Calculated properties

Within r2SCAN+rVV10, Ca6Sn2NCl (Fm-3m, no. 225) is found to have a Ca–N nearest-neighbor distance of 2.34 Å, a Ca–Cl nearest-neighbor distance of 2.70 Å and a Ca–Sn nearest-neighbor distance of 3.57 Å. anticotunnite Li2O was studied in HSE06+BSE, where its binding energy of the lowest zero-momentum exciton equals 0.924 eV, its energy of the lowest optically active exciton equals 6.617 eV and its RI at 589 nm (incl. excitons) equals 1.795. In experiments on Li2O (Fm-3m), the refractive index is 1.644 (at 589.3 nm, 293 K). NiRhZn4 (C2/m) was studied in r2SCAN, where its ε″ (interband, 3 eV) equals 11 and its ε″ (interband, 5 eV) equals 8.0. Within r2SCAN, Sr2AgF6 (P-1, no. 2) is found to have a rigidity modulus of 27.8 GPa, an elastic modulus (E) of 72.2 GPa, a transverse contraction ratio of 0.30, a calculated density of 4.71 g cm⁻³, a bulk modulus under hydrostatic loading of 57.9 GPa and a universal anisotropy of 0.30. Within r2SCAN, V12Cu3Ga5N4 (R3) is found to have an incompressibility of 222 GPa. Within LDA, PbSnO3 (R-3c) (remark: doubtful: it includes the strain energy of another functional's geometry) is found to have a relative energy vs. the Fd-3m polymorph of -105.6 meV atom⁻¹. Within r2SCAN, CrFeB (Fmmm) is found to have a theoretical band gap of 0.0 eV. C7H19Cl2N3OPtS (Cc, no. 9) was studied in r2SCAN+rVV10, where its E_coh (SOC) equals 3.99 eV atom⁻¹.